Compound, Space group, Method, Result
orthorhombic PdS2, Pbca, vdW-DF2, conventional cell volume 266.8 Å³; number of formula units Z 4; volume per atom 22.23 Å³
Cu2ZnSnS4, I-4, MACE-MPA-0 (machine-learned potential), conventional cell volume 326.2 Å³; number of atoms in the cell 16
orthorhombic In4LaBa, Pmma, DFT-r2SCAN, unit cell volume 365.9 Å³; number of atoms in the cell 12
tetragonal Al4Cu, I4/mmm, DFT-PBE, unit cell volume 153.2 Å³; number of formula units Z 2; volume per atom 15.32 Å³
tetragonal Pb2SnLa, P4/mmm, DFT-r2SCAN, unit cell volume 117.5 Å³; number of atoms in the cell 4
tetragonal ZnFe, P4/mmm, DFT-r2SCAN, unit cell volume 25.02 Å³; number of atoms in the cell 2
sapphire (Al2O3), -, SevenNet-0 (machine-learned potential), "cell volume V (hexagonal axes, 30 atoms) 262.7 Å³"
cubic MgTb, Pm-3m, DFT-PBE, cell volume V 54.82 Å³; number of formula units Z 1; volume per atom 27.41 Å³